Calculated properties

In4Al5GaAs8Bi2 (C2)
functional: r2SCAN meta-GGA
cell volume V: 1068 Å³
number of atoms in the cell: 40

hexagonal close-packed aluminium
functional: r²SCAN+D3(BJ)
remark: doubtful: the k-mesh, or the interpolation on it, may be too coarse
cell volume V: 31.31 Å³
number of atoms in the cell: 2
volume per atom: 15.66 Å³